formula	symmetry	method	result
hexagonal Zr$_{5}$Al$_{4}$	P6$_{3}$/mcm, hexagonal	EAM (force field)	unit cell volume (18 atoms) 388.4 Å³
A15 Ti$_{3}$Ir	-	rev-vdW-DF2	unit cell volume 123.6 Å³; number of formula units Z 2